Computed values

r2SCAN run on orthorhombic K7GaAs2 in No. 71, wavelength: 555, thickness: 200 finished: red–green coordinate a* = 14, b* value = -7, C* value in CIELAB colour space = 16, integrated solar absorptance A_sol of an optically flat surface = 65 %, visible light transmittance of a film 200 nm thick = 6 %, spectral bandwidth of optical hyperbolicity = 0.00 eV